Calculated properties

Cu2Ag5 [I4/mmm]
functional: r²SCAN
bulk modulus: 114 GPa

TiPdSn [P63/mmc]
functional: r²SCAN
absorption cross section per unit volume of a small sphere in water from 400 to 700 nm: 14 μm²/μm³
absorption cross section per unit volume of a small sphere in water from 700 to 1350 nm: 5.2 μm²/μm³